* L12 Pd3Sn: PBEsol+DMFT electronic heat capacity coefficient 1.528 mJ/(mol K²)
* L12 PtPd3: PBEsol+DMFT electronic heat capacity coefficient 17.008 mJ/(mol K²)
* VSnS2Se2 (P-3m1): PBEsol+DMFT electronic heat capacity coefficient 26.412 mJ/(mol K²)
* orthorhombic TaMoN2 (Pmm2, #25): PBEsol+DMFT electronic heat capacity coefficient 4.140 mJ/(mol K²)
* tetragonal VNi3Se4 (P-42m, #111): PBEsol+DMFT electronic heat capacity coefficient 42.208 mJ/(mol K²)
* trigonal ZrNiAuAl (P-3m1, #164): PBEsol+DMFT electronic heat capacity coefficient 5.820 mJ/(mol K²)
* rhombohedral Ca2Co3Zn (R-3m, #166), at the lattice parameters of Ca2Rh3Zn: PBEsol+DMFT electronic heat capacity coefficient 105.60 mJ/(mol K²)
* tetragonal LaCoP (I41md, #109), biaxially strained by +0.8% in the (001) plane: PBEsol+DMFT electronic heat capacity coefficient 12.132 mJ/(mol K²)
* orthorhombic Cr2AlB2 (Cmmm, #65): PBEsol+DMFT electronic heat capacity coefficient 6.710 mJ/(mol K²)
* tetragonal Co3Pt5 (P4/mmm, #123): PBEsol+DMFT electronic heat capacity coefficient 131.52 mJ/(mol K²)
* tetragonal IrPd2 (I4/mmm, #139): PBEsol+DMFT electronic heat capacity coefficient 11.238 mJ/(mol K²)
* VWS3Se (P3m1), at 8 GPa: PBEsol+DMFT electronic heat capacity coefficient 11.202 mJ/(mol K²)
* trigonal Ta2V2CN (P3m1, #156): PBEsol+DMFT electronic heat capacity coefficient 8.124 mJ/(mol K²)
* C15 Cr2Zr (Fd-3m): PBEsol+DMFT electronic heat capacity coefficient 4.863 mJ/(mol K²)
* tetragonal FeCo2Al3 (P4/mmm, #123): PBEsol+DMFT electronic heat capacity coefficient 12.150 mJ/(mol K²)
* tetragonal VRuPd2 (P4/mmm, #123): PBEsol+DMFT electronic heat capacity coefficient 9.240 mJ/(mol K²)